Calculated properties

BaSnO2 (Pmmn); r2SCAN+rVV10; energy at which optical absorption first reaches 10 per micrometre: 1.614 eV; 589 nm reflectivity: 10.13 %; index of refraction n for 589 nm light: 1.858; extinction coefficient at 589 nm: 0.318; index of refraction n for 193 nm light: 1.969; extinction coefficient at 193 nm: 1.023
Pb2ZnSn3S6 (C2/m), on the lattice of Pb2CdSn3S6; DFT (PBEsol); energy at which optical absorption first reaches 10 per micrometre: 1.173 eV; 589 nm reflectivity: 48.75 %; index of refraction n for 589 nm light: 4.808; extinction coefficient at 589 nm: 1.946; index of refraction n for 193 nm light: 1.116; extinction coefficient at 193 nm: 1.743
Hf2ZrPbO8 (P-42m); DD-PBE0; energy at which optical absorption first reaches 10 per micrometre: 4.178 eV; 589 nm reflectivity: 14.93 %; index of refraction n for 589 nm light: 2.260; extinction coefficient at 589 nm: 0.000; index of refraction n for 193 nm light: 2.571; extinction coefficient at 193 nm: 0.262
cubic potassium niobium oxide, +2% uniaxial strain along [001]; HSE06 hybrid DFT; energy at which optical absorption first reaches 10 per micrometre: 3.664 eV; 589 nm reflectivity: 15.24 %; index of refraction n for 589 nm light: 2.280; extinction coefficient at 589 nm: 0.000; index of refraction n for 193 nm light: 2.153; extinction coefficient at 193 nm: 1.312 [experiment: unstrained KNbO3 (amorphous): refractive index = 2.119 (barrier layer amorphised by He ion implantation, waveguide mode profiling)]
NaLiRaSnSe4 (I-4), -2.4% biaxial strain in the (001) plane; DD-r2SCANH; energy at which optical absorption first reaches 10 per micrometre: 4.091 eV; 589 nm reflectivity: 15.02 %; index of refraction n for 589 nm light: 2.266; extinction coefficient at 589 nm: 0.000; index of refraction n for 193 nm light: 2.791; extinction coefficient at 193 nm: 1.750
Li3BiSe4 (I-42m); HSE06 hybrid DFT; energy at which optical absorption first reaches 10 per micrometre: 1.712 eV; 589 nm reflectivity: 30.41 %; index of refraction n for 589 nm light: 2.660; extinction coefficient at 589 nm: 1.376; index of refraction n for 193 nm light: 1.726; extinction coefficient at 193 nm: 1.081
Ba2AgLiTe2F2 (P-4m2), +2.25% shear strain between [001] and [100]; r2SCAN meta-GGA; energy at which optical absorption first reaches 10 per micrometre: 3.246 eV; 589 nm reflectivity: 18.84 %; index of refraction n for 589 nm light: 2.534; extinction coefficient at 589 nm: 0.000; index of refraction n for 193 nm light: 1.337; extinction coefficient at 193 nm: 1.546
chalcopyrite CuBSe2; DFT (PBEsol); energy at which optical absorption first reaches 10 per micrometre: 2.437 eV; 589 nm reflectivity: 35.08 %; index of refraction n for 589 nm light: 3.905; extinction coefficient at 589 nm: 0.067; index of refraction n for 193 nm light: 2.554; extinction coefficient at 193 nm: 2.103